Calculated properties

DFT-r2SCAN predicts that Li7U2N6 in Cmmm has a volume of the unit cell of 411.6 Å³ and a number of atoms in the cell of 30.
SevenNet-0 (machine-learned potential) predicts that ordered Mg0.5Zn0.5S in P4/mmm has a unit cell volume (4 atoms) of 69.23 Å³.
DFT-PBEsol predicts that B2 MgSc in Pm-3m has a cell volume V of 45.26 Å³, a number of atoms in the cell of 2 and a volume per atom of 22.63 Å³.
DFT-PBEsol gives Mn2PdPtTe8 in C2/m a volume of the unit cell of 575.0 Å³ and a number of formula units Z of 2.